Calculated properties

| Compound | Symmetry | Functional | Bulk modulus [GPa] |
|---|---|---|---|
| Na2Y3(TeO3)4Cl3 | No. 15 | r2SCAN | 51 |
| TaW6Ru | No. 123 | PET-OMat-S (machine-learned potential) | 276 |
| CsPtF6 | R-3m | PET-MAD-S 1.6 (machine-learned potential) | 18 |
| Sc6AsS3 | No. 11 | r2SCAN | 88 |